DFT results

According to r²SCAN+rVV10, amorphous Hf0.58Zr0.28La0.14O0.886N0.696 (remark: a learned potential made the glass) has a density of 8.081 g/cm³, a Young's modulus of 134.962 GPa, a mean coordination of the cations of 5.949, a mean bond length of 2.200 Å and a formation energy of -2.785 eV/atom.
According to PBEsol, RhCo (Pm-3m) has a density of 10.77 g/cm³, a mean distance to the nearest neighbour of 2.531 Å, a lattice constant a of 2.922 Å and a shortest distance from Rh to another atom of 2.531 Å.
According to r²SCAN+rVV10, matlockite-type SrClF (P4/nmm) has a density of 4.05 g/cm³, an energy above competing phases of -63 meV/atom and a cohesive energy of 5.06 eV/atom.
At the r²SCAN+rVV10 level, TaSe (#1) shows a density of 10.53 g/cm³, an energy above competing phases of 24 meV/atom, a cohesive energy of 6.25 eV/atom and a states at Fermi level of 0.36 per eV per atom.